{"compound": "CuNbF6", "space_group": "Fm-3m", "method": "HSE06 + spin-orbit coupling", "remark": "The electrons are so heavy that they may hop rather than move in bands, which the calculation assumes", "undoped Seebeck coefficient (900 K) [μV/K]": 837}
{"compound": "Sc4GeTe4", "space_group": "C2/m", "method": "HSE06 + spin-orbit coupling", "undoped Seebeck coefficient (third, 300 K) [μV/K]": -14, "undoped Seebeck coefficient (third, 600 K) [μV/K]": -18, "undoped Seebeck coefficient (third, 900 K) [μV/K]": -16}
{"compound": "ordered W0.75Mo0.25SeS", "space_group": "P-6m2, #187", "method": "HSE06 + spin-orbit coupling", "undoped Seebeck coefficient (600 K) [μV/K]": -248, "undoped Seebeck coefficient (900 K) [μV/K]": -201}
{"compound": "La3Ga4Cl", "space_group": "I4/mcm", "method": "r²SCAN + spin-orbit coupling", "remark": "The undoped crystal's own electrons and holes change the coefficient by 10 μV/K or more up to 10²¹ per cm³ at 300 K, up to 10²¹ at 600 K and up to 10²¹ at 900 K, and the second set's often at heavier doping and lower temperature too. Those values, of which some even have their sign reversed, hang on the overlap, and on giving electrons and holes the same relaxation time. r2SCAN can close a real gap. HSE06 gives these bands no gap", "undoped Seebeck coefficient (a, 300 K) [μV/K]": 6, "undoped Seebeck coefficient (a, 600 K) [μV/K]": 12, "undoped Seebeck coefficient (a, 900 K) [μV/K]": 19, "undoped Seebeck coefficient (c, 300 K) [μV/K]": -18, "undoped Seebeck coefficient (c, 600 K) [μV/K]": -22, "undoped Seebeck coefficient (c, 900 K) [μV/K]": -22}
{"compound": "Sr3Ba3As4P2", "space_group": "P-62m, #189", "method": "r²SCAN + spin-orbit coupling", "remark": "The undoped crystal's own electrons and holes change the coefficient by 10 μV/K or more up to 10¹⁸ per cm³ at 600 K and up to 10¹⁹ at 900 K, and the second set's often at heavier doping and lower temperature too. Those values, of which some even have their sign reversed, hang on the gap, and on giving electrons and holes the same relaxation time. r2SCAN usually makes a gap too narrow. HSE06 gives these bands a gap of 0.87 eV", "undoped Seebeck coefficient (a, 300 K) [μV/K]": 110, "undoped Seebeck coefficient (a, 600 K) [μV/K]": 78, "undoped Seebeck coefficient (a, 900 K) [μV/K]": 43, "undoped Seebeck coefficient (c, 300 K) [μV/K]": -627, "undoped Seebeck coefficient (c, 600 K) [μV/K]": -404, "undoped Seebeck coefficient (c, 900 K) [μV/K]": -351}
{"compound": "ordered AgSn0.5Ge0.5S2", "space_group": "Pmn21, #31", "method": "r²SCAN + spin-orbit coupling", "undoped Seebeck coefficient (900 K) [μV/K]": 153}
{"compound": "SnZnCu2S4", "space_group": "Pmn21, #31", "method": "r²SCAN + spin-orbit coupling", "remark": "The undoped crystal's own electrons and holes change the coefficient by 10 μV/K or more up to 10¹⁹ per cm³ at 600 K and up to 10²⁰ at 900 K, and the second set's often at heavier doping and lower temperature too. Those values, of which some even have their sign reversed, hang on the gap, and on giving electrons and holes the same relaxation time. r2SCAN usually makes a gap too narrow. HSE06 gives these bands a gap of 1.22 eV", "undoped Seebeck coefficient (c, 300 K) [μV/K]": -597, "undoped Seebeck coefficient (c, 600 K) [μV/K]": -299, "undoped Seebeck coefficient (c, 900 K) [μV/K]": -196}
{"compound": "ZrBr", "space_group": "R-3m, #166", "method": "r²SCAN + spin-orbit coupling", "remark": "The undoped crystal's own electrons and holes change the coefficient by 10 μV/K or more up to 10²⁰ per cm³ at 300 K, up to 10²⁰ at 600 K and up to 10²⁰ at 900 K, and the second set's often at heavier doping and lower temperature too. Those values, of which some even have their sign reversed, hang on the gap, and on giving electrons and holes the same relaxation time. r2SCAN usually makes a gap too narrow. HSE06 gives these bands a gap of 0.13 eV", "undoped Seebeck coefficient (600 K) [μV/K]": -11, "undoped Seebeck coefficient (900 K) [μV/K]": -20}